At the r²SCAN+rVV10 level, Lu₂Ti₂O₇(110) with a DyH₂(110) overlayer shows a shortest distance across the interface of 1.95 Å and an interfacial dipole of -1.46 eV.

At the r²SCAN+rVV10 level, R-3m PtTe(0001) on Pn-3m Cu2O(111) shows a shortest distance across the interface of 2.51 Å and an interfacial dipole of -0.08 eV.

According to r²SCAN+rVV10, Cmcm NbB(111) on R3c LiTaO3(11-20) has a shortest distance across the interface of 2.03 Å and an interfacial dipole of -0.370 eV.

According to r²SCAN+rVV10, InGaAs₂(112) [zincblende (110)] with a Nb(110) overlayer has a shortest distance across the interface of 2.58 Å and an interfacial dipole of 0.26 eV.